Within GGA-PBEsol, calcium metatantalate (P-31m, #162) is found to have an elastic Debye temperature of 386.9 K.
Within GGA-PBEsol, hexagonal close-packed strontium (remark: doubtful: the result may have an error that comes from the set-up or the analysis) is found to have a resistivity at 300 K of 25 μΩ cm. In experiments on Sr (Fm-3m), the resistivity is 13.4 μΩ cm (298 K).
Within GFN1-xTB (tight binding), cubic boron arsenide (F-43m, #216) (pressurized to 12 GPa) is found to have a mean electron effective mass of 0.33 electron masses.
Within HSE06+D3, Li5ON (R3m) is found to have a calculated least direct gap of 1.84 eV, a density of 1.72 g/cm³ and an energy above competing phases of 162 meV/atom.
Within r2SCAN+rVV10, CaS3Th2 (I4/mmm, #139) is found to have a density of 7.21 g/cm³, an energy above competing phases of 45 meV/atom, a cohesive energy of 6.19 eV/atom and a states at Fermi level of 0.51 per eV per atom.
Cs2PbBi2 (Ibam) was studied in r2SCAN meta-GGA, where its volume equals 52 Å³ per atom.
Within GGA-PBEsol, lutetium (P63/mmc, #194) (-2% [0001] uniaxial strain) is found to have a mean transverse strain of 0.352 %.
Lu2MnPt2 (Cmmm, #65) was studied in r2SCAN meta-GGA, where its net magnetic moment equals 0.0 μB per atom.
Within Slack's formula on r2SCAN's elastic constants, GaN4TaZn2 (I-42m, #121) is found to have a lattice thermal conductivity at 300 K by Slack's formula of 8.3 W/(m K).
N2NbY(10-14) (R-3m, #166) was studied in GGA-PBE, where its surface energy equals 1.1 J/m².
B-tantalum(V) oxide was studied in r2SCAN meta-GGA, where its density equals 8.75 g/cm³, its energy above competing phases equals -112 meV/atom and its cohesive energy equals 7.39 eV/atom. In the lab, Ta2O5 (phase not stated) shows a cohesive energy of 7.16 eV per atom (atomization enthalpy at 298 K, from measured heats, thermochemical cycle). In the lab, Ta2O5 (rhombic) shows a density of 8.2 g/cm³.
Within r2SCAN meta-GGA, NpMn2Ge2 (I4/mmm) is found to have a largest atomic moment of 3.83 μB, a magnetisation of 0.00 T, a size of the spin polarisation at Fermi level of 0.0 % and a lead of parallel spins over the best other order of -102 meV per magnetic atom.